Simulation summary

## InBiTe [Pnma, orthorhombic]
AMSET without the carriers' screening of phonons (r²SCAN's bands fitted to HSE06's, with spin-orbit coupling) results
μp at 300 K from AMSET: 115 cm² V⁻¹ s⁻¹
AMSET-calculated p-type power factor maximized over carrier concentration at 300 K: 9.7 μW/(cm K²)
p-type Seebeck coefficient S (10¹⁹ cm⁻³, 300 K, AMSET): 258 μV/K
peak p-type ZT at 300 K with an assumed lattice thermal conductivity: 0.25
hole mobility μh at 300 K along the second-highest-mobility axis (AMSET): 133 cm² V⁻¹ s⁻¹
hole POP scattering rate at 300 K (undoped crystal): 29.8 per ps

## half-Heusler LuNiBi [F-43m], temperature: 300, bands: hse06, carriers: holes, doping: 19
AMSET without the carriers' screening of phonons (r²SCAN's bands fitted to HSE06's, with spin-orbit coupling) results
μp at 300 K from AMSET: 817 cm² V⁻¹ s⁻¹
hole mobility μh at 300 K along the second-highest-mobility axis (AMSET): 817 cm² V⁻¹ s⁻¹
polar optical phonon (POP) fraction of intrinsic hole scattering at 300 K: 91 %
hole POP scattering rate at 300 K (undoped crystal): 6.4 per ps
AMSET-calculated mobility at 300 K for a hole concentration of 10¹⁹ cm⁻³: 475 cm² V⁻¹ s⁻¹
AMSET electrical conductivity at 300 K for a hole concentration of 10¹⁹ cm⁻³: 915 S/cm

## Sb2Te2S [R3m], temperature: 300, bands: hse06, carriers: holes, doping: 19
AMSET without the carriers' screening of phonons (r²SCAN's bands fitted to HSE06's, with spin-orbit coupling) results
μp at 300 K from AMSET: 115 cm² V⁻¹ s⁻¹
hole mobility μh at 300 K along the second-highest-mobility axis (AMSET): 148 cm² V⁻¹ s⁻¹
polar optical phonon (POP) fraction of intrinsic hole scattering at 300 K: 89 %
hole POP scattering rate at 300 K (undoped crystal): 47.9 per ps
AMSET-calculated mobility at 300 K for a hole concentration of 10¹⁹ cm⁻³: 95 cm² V⁻¹ s⁻¹
AMSET electrical conductivity at 300 K for a hole concentration of 10¹⁹ cm⁻³: 151 S/cm

## Cd₂MgO₃ [Cmc2₁, orthorhombic]
AMSET (r²SCAN's bands fitted to HSE06's, with spin-orbit coupling) results
μp at 300 K from AMSET: 4.03 cm² V⁻¹ s⁻¹
AMSET-calculated p-type power factor maximized over carrier concentration at 300 K: 14.2 μW/(cm K²)
p-type Seebeck coefficient S (10¹⁹ cm⁻³, 300 K, AMSET): 439 μV/K
peak p-type ZT at 300 K with an assumed lattice thermal conductivity: 0.30
hole mobility μh at 300 K along the second-highest-mobility axis (AMSET): 5 cm² V⁻¹ s⁻¹
hole POP scattering rate at 300 K (undoped crystal): 92.9 per ps